Computed values

According to DFT (PBEsol), monoclinic CrLiS2 (C2/m) has a unit-cell volume (8 atoms) of 119.3 Å³ and a volume per atom of 14.91 Å³.
At the MS-PBEl level, ZrPdSb (Pnma) shows a unit-cell volume (Z = 4) of 234.1 Å³ and a volume per atom of 19.51 Å³.
According to r2SCAN+rVV10, triclinic ordered Cs3LaI3.5Br2.5 (P1) has a unit-cell volume (20 atoms) of 886.2 Å³ and a volume per atom of 44.31 Å³.
According to DFT (LDA), orthorhombic SiTi3 (Cmcm) has a unit-cell volume (16 atoms) of 233.6 Å³.
At the BKS (force field) level, low cristobalite (silicon dioxide) shows a unit-cell volume (Z = 4) of 158.1 Å³.
At the r2SCAN+D3(BJ) level, TaNbAu3 (Cmcm) shows a unit-cell volume of 342.8 Å³ and a number of formula units Z of 4.
At the r2SCAN+SOC level, monoclinic CuSn2 (C2/c) shows a unit-cell volume of 264.2 Å³ and a number of atoms in the cell of 12.
According to r2SCAN+D3(BJ)+SOC, orthorhombic ordered In0.5Al0.5N (Pmn21) has a unit-cell volume (8 atoms) of 100.9 Å³.
At the DFT (r2SCAN) level, Mg2PtO4 (Cmmm) shows a unit-cell volume of 154.3 Å³ and a number of formula units Z of 2.
According to DFT (r2SCAN), Os2MnSn (Fm-3m) has a unit-cell volume (16 atoms) of 241.8 Å³.
At the DFT (r2SCAN) level, orthorhombic KNb2S4 (Imm2) shows a unit-cell volume (14 atoms) of 319.5 Å³.
At the DFT (PBE) level, 2H-aluminium phosphide shows a unit-cell volume (4 atoms) of 83.48 Å³ and a volume per atom of 20.87 Å³.
At the DFT (PBEsol) level, orthorhombic Ni2Si2Y3 (Immm) shows a unit-cell volume (Z = 2) of 273.1 Å³.
According to r2SCAN+D4, tetragonal Ga4Mg (I4/m) has a unit-cell volume (Z = 2) of 176.3 Å³.
At the DFT (r2SCAN) level, rhombohedral Ho3Mg2Sb4 (R-3m) shows a unit-cell volume (hexagonal axes) of 750.3 Å³ and a number of formula units Z of 3.
At the DFT (PBE) level, orthorhombic Rh2Sn (Pnma) shows a unit-cell volume of 193.8 Å³, a number of formula units Z of 4 and a volume per atom of 16.15 Å³.
At the DFT (r2SCAN) level, tetragonal GaGeLaPd2 (P4/nmm) shows a unit-cell volume of 194.8 Å³, a number of atoms in the cell of 10 and a volume per atom of 19.48 Å³.
At the DFT (r2SCAN) level, orthorhombic Nb3Pt2Ti3 (Pmm2) shows a unit-cell volume (8 atoms) of 132.6 Å³.
According to DFT (PBEsol), monoclinic Co2Fe2Ni5 (C2/m) has a unit-cell volume (18 atoms) of 190.2 Å³.
According to hybrid DFT (HSE06), trigonal N6Ti2VZr3 (P-3m1) has a unit-cell volume (12 atoms) of 125.5 Å³.
According to DFT (r2SCAN), tetragonal BaS4Sr3 (P4/mmm) has a unit-cell volume of 232.8 Å³ and a number of formula units Z of 1.
According to DFT (r2SCAN), rhombohedral CaNi8Y3 (R3m) has a unit-cell volume (hexagonal axes, 36 atoms) of 540.7 Å³.
At the DFT (r2SCAN) level, tetragonal As2TiZr (P4/mmm) shows a unit-cell volume of 76.92 Å³ and a number of formula units Z of 1.
At the DFT (PBE) level, rhombohedral Cu2O6TiW (R3) shows a unit-cell volume (hexagonal axes, 30 atoms) of 324.5 Å³.